Simulation summary

- AgPtF6 (space group P-1, triclinic): r2SCAN (remark: without LO-TO splitting) highest zone-center phonon 613 cm-1
- Ti8Ge2Sb (space group C2/m): r2SCAN log moment slope with log volume 2.87, hydrostatic bulk modulus 119 GPa
- NbZn3Ga3 (space group R-3m, rhombohedral): r2SCAN absorption of a small sphere in water (400 to 700 nm) 10 μm²/μm³, absorption of a small sphere in water (700 to 1350 nm) 9.3 μm²/μm³
- I4/mmm In(110) on I41md NbP(001): r²SCAN+rVV10 shortest distance across 2.97 Å
- RbLiS (space group F-43m, cubic): PBEsol (remark: without LO-TO splitting) highest zone-center phonon 191 cm-1
- Ni2CuZn3 (space group P4/mmm, tetragonal): r2SCAN states at the Fermi level 0.34 per eV per atom
- La2Hf2O7 pyrochlore: HSE06 (remark: the highest of several) LO phonon at Γ 656 cm⁻¹
- TlCuZn14S16(112) surface (space group P-4m2, tetragonal): r2SCAN surface energy 0.6 J/m2
- Ba2CuAu (space group Pmc21, orthorhombic): r2SCAN resistivity at 300 K 68 μΩ cm
- Y11Ta5O28 (space group Pm, monoclinic): r2SCAN volume 13 Å³/atom
- Y6CuBi2 (space group P-62m, hexagonal), without spin polarization: r2SCAN shear modulus 32.3 GPa, Young's modulus 81.8 GPa
- SrAg2Au4 (space group I4/mmm, tetragonal): r2SCAN plasma frequency 5.34 eV, rms Fermi velocity 8.29 ×10⁵ m/s, resistivity times mean free path 15.2 ×10⁻¹⁶ Ω m², lowest plasma frequency 4.93 eV, highest plasma frequency 5.53 eV, resistivity times mean free path along best axis 14.8 ×10⁻¹⁶ Ω m²
- AlGaN2 (000-1) with a V3Ge overlayer: r²SCAN with HSE06 band edges (remark: this method failed its lab check) electron barrier 1.72 eV, hole barrier 2.47 eV
- Mg2Zr2Zn (space group I4/mmm, tetragonal): r2SCAN interband ε2 (3 eV) 15, interband ε2 (5 eV) 4.7
- Ru2Si (space group C2/m, monoclinic), 99Ru Mössbauer spectrum: r2SCAN mean isomer shift against Ru metal -0.21 mm/s
- Li2SrGeS4 (space group I-42m), self-trapped hole: r2SCAN (remark: no self-trapped carrier was found) trapping energy 0.00 eV
- C12H13F3N2O5 (space group P1, triclinic): r²SCAN+rVV10 bulk over shear modulus 2.68, longitudinal sound speed 3.95 km/s, transverse sound speed 1.97 km/s, mean sound speed 2.21 km/s, Debye temperature 316 K, minimum lattice thermal conductivity 1.0 W/(m K)
- CdSnS3 (space group Pnma, orthorhombic): PET-OMAD-S (machine-learned potential) formation energy -0.4 eV/atom
- Y6As5F (space group C2/m): r2SCAN colour CIELAB (L*) 63, colour CIELAB (a*) -4, colour CIELAB (b*) 0.00, colour CIELAB (C*) 4
- Au2Pd3Sn2 (space group C2/m), (001) surface, 13.0 Å film: r2SCAN work function 4.6 eV
- SbBO3 (space group P21/c, monoclinic): r2SCAN volume 15 Å³/atom
- CrB-type HfAl (space group Cmcm), (061) surface: r2SCAN work function 4.4 eV
- Ba3Zn5Sc2O11 (space group F-43m, cubic): r2SCAN elastic constant (C11) 164 GPa, elastic constant (C12) 89.3 GPa, elastic constant (C44) 62.8 GPa
- Sc2MnIr3Si4 (space group P-4m2, tetragonal): r2SCAN states at Fermi level with spin-orbit coupling 0.54 per eV per atom, cohesive energy with spin-orbit coupling 5.81 eV/atom
- Rh3Ge2 (space group Cmcm, orthorhombic): r2SCAN mean Bader basin volume (Rh) 15.9 Å³, mean Bader basin volume (Ge) 12.6 Å³
- Ni2PdB (space group Cmcm, orthorhombic): r2SCAN elastic constant (C11) 276 GPa, elastic constant (C12) 209 GPa, elastic constant (C13) 235 GPa, elastic constant (C22) 316 GPa, elastic constant (C23) 159 GPa, elastic constant (C33) 271 GPa
- PuBrCl (space group P3m1, trigonal): r²SCAN+rVV10 quadrupole coupling size (Cl) 0.802 MHz, highest NQR line (Cl) 0.401 MHz
- Rb2ZrBr6 (space group Fm-3m): HSE06 volume 36 Å³/atom
- NiSc7Br12 (space group R-3, rhombohedral): r²SCAN+rVV10 bulk modulus 32 GPa
- double perovskite Ca2CoReO6: r²SCAN+U shear modulus 63.7 GPa, Young's modulus 168 GPa, Poisson ratio 0.32, density 6.06 g/cm³, hydrostatic bulk modulus 151 GPa, universal anisotropy index 0.17
- Cs2CuI2Br4 (space group I4/mmm, tetragonal): r²SCAN+rVV10 shifted to the HSE06 gap calculated onset above band gap 0.61 eV, onset of direct absorption at 10 per μm 2.49 eV, direct absorption at 589 nm 2.9 per μm, efficiency of an ideal solar cell 0.5 μm thick by direct absorption 16.8 %
- Sc2GeTe4 (space group C2/m, monoclinic), at T = 300 K: r²SCAN+rVV10 median free path (heat carriers) 11 nm, median speed (heat carriers) 1.8 km/s, median lifetime (heat carriers) 6.3 ps